Simulation summary

At the r2SCAN+rVV10 with HSE06 band edges level, a vacant Bi site in tetragonal bismuthyl chloride (at the defect's most favorable μ limit) (remark: further charges may be stable) shows an E_f(q = +1, E_F = E_VBM) of 3.54 eV, an E_f(q = 0, E_F = E_VBM) of 5.09 eV, an E_f(q = -1, E_F = E_VBM) of 6.09 eV and an E_f(q = -3, E_F = E_VBM) of 7.90 eV.
At the r2SCAN with HSE06 band edges level, P at the Si position in cuspidine (Ca4Si2O7F2) (4e (0.35, 0.69, 0.88), under optimal growth conditions for forming this defect) shows an E_f(q = +1, E_F = E_VBM) of -3.44 eV and an E_f(q = -1, E_F = E_VBM) of 6.53 eV.
According to r2SCAN with HSE06 band edges, a vacant O site in fluoborite (Mg3BO3F3) (at the defect's most favorable μ limit) (remark: further charges may be stable) has an E_f(q = +2, E_F = E_VBM) of -4.86 eV, an E_f(q = +1, E_F = E_VBM) of -1.47 eV, an E_f(q = 0, E_F = E_VBM) of 2.48 eV, an E_f(q = -1, E_F = E_VBM) of 9.42 eV and an E_f(q = -2, E_F = E_VBM) of 16.44 eV.
According to r2SCAN with HSE06 band edges, a vacant Ta site in aluminium tantalate (I4_1md) (at the defect's most favorable μ limit) (remark: further charges may be stable) has an E_f(q = +2, E_F = E_VBM) of 7.94 eV, an E_f(q = +1, E_F = E_VBM) of 7.53 eV, an E_f(q = 0, E_F = E_VBM) of 7.84 eV, an E_f(q = -1, E_F = E_VBM) of 9.12 eV and an E_f(q = -2, E_F = E_VBM) of 10.67 eV.
According to r2SCAN with HSE06 band edges, O vacancy in La2AgP2O (C2/m) (in the growth that favours it most) (remark: further charges may be stable) has an E_f(q = +2, E_F = E_VBM) of 1.64 eV and an E_f(q = +1, E_F = E_VBM) of 1.64 eV.
According to r2SCAN with HSE06 band edges, Sn on Na's site in Na3Sn2ClF6 (R-3c) (site 6b at 0 0 0, in the growth that favours it most) (remark: further charges may be stable) has an E_f(q = +1, E_F = E_VBM) of -0.94 eV.
At the r2SCAN with HSE06 band edges level, a vacant K site in potassium silver sulfide (KAg5S3) (P-62c) (Wyckoff 2a (0, 0, 0), at the chemical potential limit that most favors the defect) shows an E_f(q = 0, E_F = E_VBM) of 0.96 eV and an E_f(q = -1, E_F = E_VBM) of 1.10 eV.
At the r2SCAN with HSE06 band edges level, F at the O position in ordered Ba0.8Sr0.2O (I4/m) (2b site (0, 0, 0.5), under growth conditions most favorable to the defect) (remark: further charges may be stable) shows an E_f(q = +1, E_F = E_VBM) of -3.04 eV.
At the r2SCAN with HSE06 band edges level, Fe on Mg's site in beta-MgMoO4 (C2/m) (site 4i at 0.2 0 0.36, in the growth that favours it most) shows an E_f(q = +2, E_F = E_VBM) of -2.89 eV, an E_f(q = +1, E_F = E_VBM) of -2.55 eV and an E_f(q = -1, E_F = E_VBM) of 5.17 eV.
At the r2SCAN with HSE06 band edges level, C at the N position in magnesium tantalum nitride (Mg2TaN3) (C2/m) (Wyckoff position 4i (0.23, 0, 0.74), at the chemical potential limit that most favours the defect) (remark: further charges may be stable) shows an E_f(q = 0, E_F = E_VBM) of 2.39 eV and an E_f(q = -1, E_F = E_VBM) of 2.61 eV.
According to r2SCAN+rVV10 with HSE06 band edges, Sb at the Se position in Te2Se (P6_3mc) (at the defect's most favorable μ limit) (remark: further charges may be stable) has an E_f(q = +1, E_F = E_VBM) of 1.38 eV and an E_f(q = -1, E_F = E_VBM) of 1.76 eV.
At the r2SCAN with HSE06 band edges level, a Ta interstitial in zinc-blende cadmium(II) sulfide (at the defect's most favorable μ limit) (remark: further charges may be stable) shows an E_f(q = +3, E_F = E_VBM) of -0.02 eV, an E_f(q = +2, E_F = E_VBM) of 1.19 eV and an E_f(q = +1, E_F = E_VBM) of 3.01 eV.
At the r2SCAN with HSE06 band edges level, a vacant In site in indium aluminum oxide (InAlO3) (P6_3/mmc) (at the defect's most favorable μ limit) shows an E_f(q = +1, E_F = E_VBM) of 5.50 eV, an E_f(q = -2, E_F = E_VBM) of 9.11 eV and an E_f(q = -3, E_F = E_VBM) of 11.42 eV.
At the r2SCAN with HSE06 band edges level, Cl on O's site in MgAl2O4 spinel (Fd-3m) (in the growth that favours it most) (remark: further charges may be stable) shows an E_f(q = +1, E_F = E_VBM) of -2.18 eV.
At the r2SCAN+rVV10 with HSE06 band edges level, N on Se's site in Mg2TeSe (P3m1) (in the growth that favours it most) (remark: further charges may be stable) shows an E_f(q = +1, E_F = E_VBM) of 2.90 eV, an E_f(q = 0, E_F = E_VBM) of 2.20 eV and an E_f(q = -1, E_F = E_VBM) of 2.74 eV.
According to r2SCAN with HSE06 band edges, Al at the C position in α-dimagnesium tricarbide (Wyckoff 2a (0, 0, 0), at the chemical potential limit that most favors the defect) (remark: further charges may be stable) has an E_f(q = +3, E_F = E_VBM) of 2.51 eV, an E_f(q = +2, E_F = E_VBM) of 2.89 eV, an E_f(q = +1, E_F = E_VBM) of 3.78 eV and an E_f(q = -1, E_F = E_VBM) of 5.42 eV.